Computed values

Formula & Space group & Theory & Result \\
\hline
SrCaBiCmO$_6$ & P$\bar{1}$, no. 2 & r2SCAN meta-GGA & Cm-site μ$_{spin}$ magnitude (incl. SO coupling) 6.08 μB \\
NiPtF$_2$ (nickel platinum fluoride) & R$\bar{3}$m, no. 166 & r2SCAN+rVV10 & Ni spin moment magnitude (with SOC) 1.67 μB; Pt spin moment magnitude (with SOC) 0.40 μB; total spin magnetic moment with spin-orbit coupling 2.40 μB per formula unit \\